Compound & Space group & Theory & Constant-volume heat capacity at 50 K [J/(mol K)] & Constant-volume heat capacity at 100 K [J/(mol K)] & Constant-volume heat capacity at 200 K [J/(mol K)] & Constant-volume heat capacity at 298 K [J/(mol K)] & Constant-volume heat capacity at 600 K [J/(mol K)] & Constant-volume heat capacity at 1000 K [J/(mol K)] & observed \\
\hline
quadruple perovskite strontium copper titanate (SrCu3Ti4O12) & - & r²SCAN & 42 & 140 & 304 & 386 & 466 & 486 & - \\
SnTl$_{2}$O$_{3}$ & Pnma, No. 62 & r²SCAN & 47.4 & 75.0 & 111.0 & 127.8 & 143.4 & 147.6 & - \\
tantalum nitride (TaN) & I4$_{1}$md, No. 109 & r²SCAN & 3.6 & 14.0 & 28.6 & 37.2 & 46.0 & 48.4 & TaN (phase not stated): heat capacity 42.7 J/(mol K) (298.15 K) \\
Tl2SeO4 & Pnma & r²SCAN & 77.0 & 99.4 & 125.3 & 141.4 & 163.1 & 170.1 & - \\
CoZn$_{2}$TeO$_{6}$ & C2/c, No. 15 & r2SCAN+U & 28 & 77 & 149 & 189 & 231 & 242 & - \\
NH$_{4}$VO(PO$_{4}$)·H$_{2}$O & P2$_{1}$, No. 4 & r2SCAN+U+rVV10 & 26 & 72 & 144 & 189 & 260 & 304 & - \\
Ca$_{3}$Sr$_{2}$Sb$_{4}$ & P2$_{1}$/c, No. 14 & r2SCAN+rVV10 & 102.6 & 174.6 & 209.7 & 217.8 & 222.3 & 224.1 & - \\
WNa$_{4}$O$_{5}$ & P-1, No. 2 & r²SCAN & 29 & 84 & 162 & 198 & 234 & 244 & - \\